{"compound": "gallium arsenide (GaAs)", "method": "GGA-PBE", "cell volume [Å³]": 192.0, "number of formula units Z": 4, "volume per atom [Å³]": 24.00}
{"compound": "Y-Pt-In compound Y₃Pt₂In₃", "space_group": "P6̄2m, no. 189", "method": "SevenNet-0 (machine-learned potential)", "cell volume [Å³]": 189.7, "number of atoms in the cell": 8}
{"compound": "CaLaInSnO₆", "space_group": "Pc, no. 7", "method": "r²SCAN", "cell volume (Z = 2) [Å³]": 265.4, "volume per atom [Å³]": 13.27}
{"compound": "Mn-Co-Zn compound MnCo₃Zn", "space_group": "Cmcm, no. 63", "method": "r²SCAN", "cell volume (20 atoms) [Å³]": 233.6, "volume per atom [Å³]": 11.68}
{"compound": "hafnium telluride (HfTe₂)", "space_group": "P3̄m1, no. 164", "method": "LDA", "cell volume (3 atoms) [Å³]": 82.28}
{"compound": "GeBi2Se2Te2", "space_group": "Imm2", "method": "LDA", "cell volume (14 atoms) [Å³]": 411.0}
{"compound": "cesium mercury tin telluride (Cs₂HgSnTe₄)", "space_group": "I4̄2m, no. 121", "method": "r2SCAN+rVV10", "cell volume [Å³]": 620.6, "number of formula units Z": 2, "volume per atom [Å³]": 38.79}
{"compound": "calcium titanium tin oxide (Ca₄TiSn₃O₁₂)", "space_group": "P1̄, no. 2", "method": "r²SCAN", "cell volume (Z = 1) [Å³]": 241.2, "volume per atom [Å³]": 12.06}